First-principles data

| crystal | space group | case | experiment | functional | result |
|---|---|---|---|---|---|
| CaMgSn | P4/nmm, tetragonal | Ge incorporated on the Sn sublattice, 1 in every 8 substituted | - | r²SCAN | lattice constant a 4.598 Å; lattice constant c 7.662 Å; mean dopant-site bond length (CN = 9) 3.094 Å; volume change per atom -1.732 % |
| ZrNb2Si2C5 | P3m1, trigonal | - | - | r²SCAN | lattice constant a 3.289 Å; lattice constant c 13.93 Å; crystallographic density Dx 5.003 g/cm³; mean nearest-neighbour distance 1.996 Å |
| Heusler NbCo2Al | - | Mg incorporated on the Co sublattice, Mg doping level: 25% | - | r²SCAN | lattice constant a 6.064 Å; mean dopant-site bond length (CN = 8) 2.675 Å; volume change per atom 6.931 % |
| MnO2 | Pnnm | - | MnO2 (pyrolusite, P42/mnm): density 5.06 g/cm³ (single crystal) | GGA-PBEsol | lattice constant a 4.325 Å; b-axis length 4.421 Å; lattice constant c 2.832 Å; crystallographic density Dx 5.332 g/cm³; mean nearest-neighbour distance 1.867 Å |